formula & symmetry & theory & g(E$_F$) [per eV per atom] \\
\hline
Ca$_2$CoNi$_3$As$_4$ & #115 & r²SCAN & 0.43 \\
Zr$_3$CoIr$_2$Al$_3$ & #189 & r²SCAN & 0.44 \\
BaCo$_2$Ga$_3$Al$_6$ & #191 & r²SCAN & 0.14 \\
Sr$_2$Ag & #140 & r²SCAN & 0.81 \\
Y$_8$Ga$_3$Se$_4$S & #166 & r²SCAN & 0.29 \\
Pd$_8$GaTe$_2$ & #12 & r²SCAN & 0.37 \\
Ca$_3$Ag$_3$SiP$_2$ & #189 & r²SCAN & 0.23 \\
NbW$_6$Mo$_5$ & #71 & r²SCAN & 0.41 \\
NbCoPt$_2$ & #123 & r²SCAN & 0.50 \\
MgHfZr & P4/nmm & r²SCAN & 0.89 \\
YTi & #57 & r²SCAN & 0.18 \\
EuCrO4 & I41/amd & r²SCAN & 0.58 \\
V$_{14}$Cr & #136 & r²SCAN & 0.71 \\
Sc$_5$Pd$_4$Pt & #123 & r²SCAN & 0.58 \\
Cu$_3$Ga & #221 & r²SCAN & 0.28 \\
Tl$_3$Cr$_2$NpSe$_6$ & #12 & r²SCAN+rVV10 & 0.18 \\